Computed values

| crystal | symmetry | system | method | result |
|---|---|---|---|---|
| RbCsAg$_2$Au$_2$P$_2$ | C2, monoclinic | - | r2SCAN | Au–neighbour distance averaged over the 2 closest atoms 2.348 Å; Ag–neighbour distance averaged over the 2 closest atoms 2.382 Å |
| kesterite Ag2ZnSiSe4 | - | Sm on Ag's site, site 2c at 0 0.5 0.25 | r2SCAN with HSE06 band edges | non-4f unpaired-electron count for net charge +2 0.00; non-4f unpaired-electron count for net charge +1 1; non-4f unpaired-electron count for net charge 0 0.00 |